compound & space group & functional & result \\
\hline
LiAlSe2 & Pna21, No. 33 & r2SCANh & unit cell volume 372.0 Å³; number of formula units Z 4 \\
TiTaAl2 & I4/mmm, No. 139 & PBEsol & unit cell volume 127.8 Å³; number of atoms in the cell 8 \\
Si5S6 & C2/m, No. 12 & r2SCAN & unit cell volume (Z = 2) 398.8 Å³ \\
AlAu2Cu9 & P-3m1, No. 164 & PBEsol & unit cell volume 151.1 Å³; number of atoms in the cell 12 \\
AlVBO4 & P4122 & r2SCAN+U & unit cell volume 225.7 Å³; number of formula units Z 4 \\
V13O16 & I-42m, No. 121 & r2SCAN+U & unit cell volume 602.6 Å³; number of atoms in the cell 58 \\
PbCrO4 & P21/c, No. 14 & vdW-DF3-opt2 & unit cell volume (24 atoms) 351.8 Å³; volume per atom 14.66 Å³ \\
Cs2CeY2S6 & C2/m, No. 12 & r2SCAN+rVV10 & unit cell volume (Z = 2) 687.7 Å³; volume per atom 31.26 Å³ \\